Simulation summary

Ag3SbTe4 (I-42m) by r2SCAN+rVV10 => net magnetisation 0.00 μB per formula unit
LiZr63 (Im-3m) by r²SCAN (remark: the magnetic order is undecided) => net magnetisation 1.48 μB per formula unit
Lu3Sc2Te7 (C2/m) by r²SCAN => net magnetisation 0.00 μB per formula unit
MnPdCoNi5 (Amm2) by PBEsol (remark: another spin order may be lower) => net magnetisation 8.50 μB per formula unit
ZrNiBe2 (R-3m) by r²SCAN => net magnetisation 0.4 μB per formula unit
MgInAlTe4 (I-4) by r2SCAN+rVV10 => net magnetisation 0.00 μB per formula unit
ZrTiMnFe3 (R3m) by r²SCAN => net magnetisation 6.98 μB per formula unit
Zr6CuZn (Pm-3) by r²SCAN => net magnetisation 0.61 μB per formula unit
Zr2Ti2Co2Al5 (P2/m) by r²SCAN => net magnetisation 0.00 μB per formula unit
NbWCo9Cu (R3m) by MS0 (remark: another spin order may be lower) => net magnetisation 9.88 μB per formula unit
Ac2Te3S2 (Cmcm) by r²SCAN => net magnetisation 0.00 μB per formula unit
MnFe2Ga (P4/mmm) by optB86b-vdW+SOC => net magnetisation 5.82 μB per formula unit
PbRe4O12 (Im-3m) by r²SCAN => net magnetisation 0.00 μB per formula unit
Sr6AlFeO2 (Fm-3m) by r²SCAN (remark: another spin order may be lower) => net magnetisation 0.98 μB per formula unit
CsGd2Ag3Se5 (Cmcm) by PBE+U => net magnetisation 0.00 μB per formula unit
CuFe7Si4O16 (Pc) by r2SCAN+U => net magnetisation 0.00 μB per formula unit
Ag2Cr3SbS8 (R-3m) by r²SCAN => net magnetisation 0.00 μB per formula unit
Zn2NiO4 (P4122) by r2SCAN+U => net magnetisation 0.00 μB per formula unit
CuHf2S4 (Fd-3m) by r²SCAN => net magnetisation 0.00 μB per formula unit
CrV2Te4 (C2/m) by HSE06 => net magnetisation 2.05 μB per formula unit
GdIn31O48 (R-3) by r²SCAN (remark: the magnetic order is undecided) => net magnetisation 7.00 μB per formula unit
LaRh6GaGe3 (P-6m2) by r²SCAN => net magnetisation 0.00 μB per formula unit
MnRu (Pm-3m) by r²SCAN => net magnetisation 3.15 μB per formula unit
CrSnTe3 (R-3) by rev-vdW-DF2 => net magnetisation 3.0 μB per formula unit
Rb2NpBr2Cl4 (I4/mmm) by r2SCAN+U => net magnetisation 0.00 μB per formula unit
LiGdHfO4 (Pnma) by r2SCAN+rVV10 (remark: the magnetic order is undecided) => net magnetisation 0.00 μB per formula unit
Fe9Ti7O24 (P1) by r2SCAN+U (remark: the magnetic order is undecided) => net magnetisation 28.0 μB per formula unit
Ni3Si (Pm-3m) by r2SCAN+rVV10 => net magnetisation 0.00 μB per formula unit
Y3SiN4H (I4/mcm) by r²SCAN => net magnetisation 0.00 μB per formula unit
CoIr5Ni3 (P31m) by PBEsol (remark: another spin order may be lower) => net magnetisation 1.83 μB per formula unit
FeNiSb (P-62m) by PBEsol+SOC (remark: not the ground state) => net magnetisation 2.07 μB per formula unit
La3Ce2NpN6 (C2/m) by r²SCAN => net magnetisation 0.00 μB per formula unit